Simulation summary

1. rock-salt SrSe: GGA-PBE volume of the unit cell (8 atoms) 250.4 Å³
2. rhombohedral ZnSiN2 (R3m): LDA unit cell volume (hexagonal axes, 12 atoms) 122.5 Å³